r²SCAN+rVV10 with HSE06 band edges predicts that I4/mcm Ta$_{2}$Ni(211) on Pnma SnSe(100) (remark: this method failed a lab check: a barrier's change between two metals on one substrate) has an n-type Schottky barrier height of 0.07 eV and a p-type Schottky barrier height of 0.91 eV.

r²SCAN+rVV10 with HSE06 band edges gives Fm-3m Pd(110) on Cmc21 Sr2Nb2O7(010) (remark: this method failed a lab check: a barrier's change between two metals on one substrate) an n-type Schottky barrier height of 0.280 eV and a p-type Schottky barrier height of 3.77 eV.

r²SCAN+rVV10 with HSE06 band edges predicts that Fm-3m Ag(100) on Fm-3m KH(100), fit 2 (remark: this method failed a lab check: a barrier's change between two metals on one substrate) has an n-type Schottky barrier height of 0.941 eV and a p-type Schottky barrier height of 3.57 eV.

r²SCAN+rVV10 with HSE06 band edges gives Fm$\bar{3}$m Ag(111) on P$\bar{3}$m1 CaI$_{2}$(0001) (remark: this method failed a lab check: a barrier's change between two metals on one substrate) an n-type Schottky barrier height of 1.09 eV and a p-type Schottky barrier height of 3.19 eV.